Task: estimate the r2SCAN meta-GGA result for Ca2Pd6C (Fm-3m).
Answer: shear modulus G 42 GPa and Young's modulus E 114 GPa

Task: estimate the r2SCAN+SOC result for trigonal Ba2Pt4InSn (10-10) (P-3m1, trigonal) (8.0 Å slab).
Answer: E_vac − E_F 3.46 eV

Task: estimate the the study of doping limits (r2SCAN, against HSE06's band edges) result for hexagonal PbBe3O4 (P-62c, hexagonal).
Answer: E_F − E_V at the p-type doping limit 0.88 eV and n-type doping limit (E_CBM − E_F) 2.05 eV

Q: What does r2SCAN meta-GGA give for cubic Y6In2BO (Fm-3m, cubic)?
A: The volume is 23.7 Å³ per atom.

Q: What does r2SCANh, of the electrons alone, at long wavelengths give for tetragonal BeCN2 (I-4m2, tetragonal)?
A: The n_max − n_min is 0.624 and the refractive index is 1.847.

Q: What does r2SCAN meta-GGA give for Zn incorporated on the La site in La2O3 glass (⟨…⟩ over sites) (remark: the same calculation in HSE06 failed its lab check; a learned potential made the glass)?
A: The (0/-) defect level above the top of the valence band is 0.16 eV.

Q: What does r2SCAN meta-GGA give for CsCl-type PdIn?
A: The Pd RMS displacement per axis at 0 K is 0.046 angstrom and the In RMS displacement per axis at 0 K is 0.039 angstrom.

Task: estimate the r2SCAN+U result for triclinic nickel(II) metavanadate (11-1) (terminated by 3 O over Ni).
Answer: local moment on the nickel atoms nearest the surface 1.62 μB

Task: estimate the r2SCAN meta-GGA result for monoclinic MgV2Co3Sb3 (Cc, monoclinic).
Answer: electron effective mass m* 2.20 m0

Q: What does r2SCAN meta-GGA give for rhombohedral Mg4NiPd2 (R-3m, rhombohedral)?
A: The g(E_F) is 0.43 per eV per atom.

Task: estimate the r2SCAN+rVV10 result for monoclinic Ag2Al2Te3S (C2, monoclinic) (calculated at 300 K).
Answer: median mean free path of heat carriers 22 nm, median heat-carrier speed 1.5 km/s and median phonon lifetime (heat-carrying modes) 15 ps

Task: estimate the r2SCAN meta-GGA result for Ca2ScInO (P4/mmm).
Answer: product of resistivity and electron mean free path along the least favourable axis 191 ×10⁻¹⁶ Ω m²

Q: What does the RPA on formation and cohesion (on r2SCAN's orbitals) give for Sr2ZnAsN (P21/m)?
A: The RPA atomization energy per atom is 3.30 eV per atom.

Task: estimate the r2SCAN meta-GGA result for monoclinic MnRu2Ga3 (C2, monoclinic).
Answer: net spin moment 0.00 Bohr magnetons per atom

Task: estimate the GGA-PBEsol result for cubic Nb3Hg (Pm-3n, cubic).
Answer: density of electronic states g(E) within roughly 0.2 eV on either side of the Fermi level 1.560 states/eV per atom, shear modulus (VRH average) 42.17 GPa, polycrystalline Young's modulus (Hill) 117.3 GPa, second-order elastic constant C11 308.6 GPa, second-order elastic constant C12 114.8 GPa and second-order elastic constant C44 22.29 GPa

Q: What does HSE06 hybrid DFT give for Hf on Si's site next to interstitial Na in alpha-quartz SiO2 (P3221)?
A: The spin magnetic moment in the +1 charge state is 0 μB.

Task: estimate the r2SCAN meta-GGA result for Sc5As3 (P63/mcm).
Answer: asymptotic Curie temperature 164 K

Q: What does r2SCAN meta-GGA give for orthorhombic Pd4SnGe (Pnma, orthorhombic)?
A: The mean Pd Bader volume is 16.9 Å³, the mean Sn Bader volume is 16.6 Å³ and the mean Ge Bader volume is 12.6 Å³.

Task: estimate the HSE06+SOC result for hole-type charge carriers in rhombohedral Ag3Bi3TiS8 (R-3m, rhombohedral).
Answer: maximum power factor per unit relaxation time (PF/τ) for Seebeck magnitudes ≥ 100 μV/K at 300 K 10 ×10¹⁰ W/(m K² s)

Q: What does r2SCAN meta-GGA give for hexagonal Ti6ZnSn (P-6m2, hexagonal)?
A: The g(E_F) is 0.44 per eV per atom.

Task: estimate the r2SCAN+rVV10 result for orthorhombic SrTbCuTe3 (Cmcm, orthorhombic).
Answer: electron effective mass m* 0.53 m0

Task: estimate the r2SCAN meta-GGA result for rhombohedral Zr3N2 (R-3m, rhombohedral).
Answer: bare intraband plasma frequency ħω_p 2.86 eV, lowest principal unscreened plasma frequency 2.53 eV, lowest-energy plasmon 15.45 eV, plasmonic figure of merit −ε′/ε″ at 633 nm 0.25, total solar absorptance of an opaque surface 43 % and fraction of daylight transmitted by a 10-nm-thick film 33 %

Task: estimate the r2SCAN+rVV10 with dielectric-dependent hybrid r2SCAN band edges result for I-42d AgInSe2(110) on I-42d CdSnAs2(110) (remark: not checked against measurements).
Answer: VBO (film relative to the substrate) -0.57 eV and CBO (film relative to the substrate) 0.28 eV

Task: estimate the r2SCAN meta-GGA result for orthorhombic ZrRh (Pnma, orthorhombic).
Answer: free-carrier plasma frequency 3.1 eV, Fermi-surface rms of the electron group velocity 0.43 ×10⁶ m/s, Allen–Dynes logarithmically averaged phonon energy 14 meV, α²F(ω)/ω-weighted RMS phonon energy 16 meV, product λ⟨ω²⟩ of electron-phonon coupling strength and mean-square phonon energy 70 meV² and phonon energy at which the cumulative electron-phonon coupling λ(ω) reaches half its total 14 meV

Q: What does HSE06 hybrid DFT give for a defect pair of Mg incorporated on the Hf sublattice and Ca incorporated on the Hf sublattice in monoclinic hafnium(IV) oxide (P2_1/c, monoclinic) (remark: the host may rearrange around Ca_Hf–Mg_Hf(0); the host may rearrange around Ca_Hf(0))?
A: The binding energy of the complex ((Ca_{Hf}-Mg_{Hf})^{0} from Ca_{Hf}^{0} + Mg_{Hf}^{0}, > 0 is attractive) is 1.07 eV.

Q: What does r2SCAN+U+rVV10 give for tetragonal BaFeBr4 (I4_122, tetragonal)?
A: The E above hull is 90 meV per atom and the mass density is 3.80 g/cm^3.

Q: What does PET-OMat-S (machine-learned potential) give for Sr6Cu5AgZn6 (P-6)?
A: The enthalpy of formation is -0.12 eV per atom.

Task: estimate the HSE06 hybrid DFT result for M'-gadolinium orthotantalate (applied [010]–[100] shear of +4.5%) (remark: without LO-TO splitting).
Answer: ω_max(Γ) 822 cm-1

Q: What does rVV10 give for trigonal VWS3Se (P3m1, trigonal) (P = 4 GPa)?
A: The density of electronic states g(E) within roughly 0.4 eV on either side of the Fermi level is 0.297 states/eV per atom, the electron spin polarization in an energy window around E_F is -30.68 % and the maximum site-projected spin moment is 0.739 μB.

Task: estimate the r2SCAN+rVV10 result for Na2LaBiS4 (P2/m).
Answer: DOS effective mass m_d* of the conduction band 0.74 m0, N_C (300 K) 1.6e+19 cm^-3, spacing of the two lowest CBs 0.52 eV, effective mass of a hole (m*_h) 0.64 m0, hole DOS mass m_dh 0.83 m0 and valence-band effective DOS at 300 K 1.9e+19 cm^-3

Q: What does r2SCAN meta-GGA give for CuPS3 (P42/mnm)?
A: The bulk/shear modulus ratio is 2.02, the longitudinal acoustic velocity is 4.18 km/s, the v_t is 2.28 km/s, the average elastic wave velocity v_m is 2.55 km/s, the Debye temp. is 274 K and the amorphous limit of the lattice thermal conductivity is 0.64 W m⁻¹ K⁻¹.

Q: What does r2SCAN+rVV10 give for tetragonal CaLa3Bi2 (P-4m2, tetragonal)?
A: The relative change in magnetic moment per unit volumetric strain, (dM/M)/(dV/V) is 0.64 and the bulk modulus is 47.6 GPa.